Simulation summary

As measured, unstrained CdGeP2 (chalcopyrite, I-42d) has a band gap of 1.8 eV (298 K). We ran DFT-HSE06 on chalcopyrite cadmium germanium diphosphide (+1.5% biaxial strain in the (001) plane) and found that its theoretical band gap is 1.59 eV.
We ran DFT-r2SCAN on Ca4 S7 Se1 Si2 (space group Pm, monoclinic) and found that its theoretical band gap is 3.28 eV.
We ran DFT-r2SCAN on Ba2 Nd1 O6 Ta1 (space group C2/m, monoclinic) (remark: 4f levels left out) and found that its theoretical band gap is 4.07 eV.
When a random substitutional alloy of MoTe₀.₅₁₅S₁.₄₈₅ (space group R3m, rhombohedral) is calculated with DFT-HSE06, the theoretical band gap is 1.50 eV.